Computed values

[r2SCAN meta-GGA] rhombohedral Ca₂Hf₇O₁₆ in R3̄: E_ST (electron) = 1.09 eV, electron polaron level below the CBM = 2.55 eV, E_CBM − E_level for an electron self-trapped on hafnium = 2.55 eV
[r2SCAN meta-GGA] monoclinic Tl₂WO₆ in P2/c (remark: no self-trapped carrier was found): E_ST (electron) = 0.00 eV